Computed values

calcium rhodium antimonide Ca4Rh7Sb6 (Im-3m, cubic)
functional: r2SCAN
principal EFG component V_zz at the Ca site: 4.74 ×10²¹ V/m²
EFG asymmetry parameter η at the Ca site: 0.00
absolute value of the nuclear quadrupole coupling constant of calcium: 4.68 MHz
Ca NQR frequency ν_NQR (highest line): 1.00 MHz
principal EFG component V_zz at the Sb site: 6.82 ×10²¹ V/m²
EFG asymmetry parameter η at the Sb site: 0.00

Sr2BN2Br (R-3m, rhombohedral)
functional: r2SCAN
E_above_hull: 0.0 meV atom⁻¹
cohesive energy per atom: 5.06 eV/atom
density: 3.75 g cm⁻³
experiment: Sr2BN2Br (trigonal): density 3.77 g/cm³ (X-ray density)